Simulation summary

When NaCl-type InTe(100) on cubic MgTe2(100) is calculated with r2SCAN+rVV10 (remark: this method failed a lab check: work of separation), the work of interfacial separation is 0.35 J/m^2. We ran r2SCAN+rVV10 on cubic RhSi(100) on trigonal SiO2(01-11) (remark: this method failed a lab check: work of separation) and found that its work of interfacial separation is 0.997 J/m^2.